Simulation summary

Calculations on dysprosium aluminum germanide (DyAl2Ge2) (P-3m1) with DFT (r2SCAN) (remark: 4f moments left out) yield a magnetization M of 0.0 μB per atom.